DFT (r2SCAN) predicts that BiAl(BO₃)₂ (R-3c) has a ρ of 5.75 g/cm^3, an E_hull (compound itself excluded from the hull) of 12 meV per atom and a cohesion energy of 6.00 eV per atom.

vdW-DF3-opt2 predicts that Ag₂SnBr₆ (R-3) has a ρ of 5.37 g/cm^3 and an E_hull (compound itself excluded from the hull) of -24 meV per atom.

DFT-PBE predicts that Y₄Pt₃ (I-43d) has a ρ of 9.32 g/cm^3, an E_hull (compound itself excluded from the hull) of 39 meV per atom, a cohesion energy of 5.85 eV per atom and a DOS(EF) of 0.43 per eV per atom.

DFT-PBE gives LiCoH₃ (Pm-3m) a ρ of 3.48 g/cm^3, an E_hull (compound itself excluded from the hull) of -28 meV per atom, a cohesion energy of 2.88 eV per atom and a DOS(EF) of 0.23 per eV per atom.